Simulation summary

r²SCAN run on CoErSi [Pnma] (remark: The state that began with all its spins parallel has moments of quite other sizes, and lies 27 meV per spin above this order in r2SCAN, which is far less than in the model. So its spins don't follow the model, and none of these values can be relied on) finished: TN (without 4f moments) = 203 K, mean-field transition temperature TMF without 4f moments = 280 K, Weiss temperature neglecting the 4f magnetic moments = -193 K, magnon band width = 364 meV, maximum magnon velocity = 83 km s⁻¹
r²SCAN run on Mn3Nd2Sb4S12 [P-1] finished: TN (without 4f moments) = 65 K, mean-field transition temperature TMF without 4f moments = 205 K, Weiss temperature neglecting the 4f magnetic moments = -210 K, magnon band width = 22 meV, maximum magnon velocity = 7.9 km s⁻¹, magnon velocity (minimum) = 0.99 km s⁻¹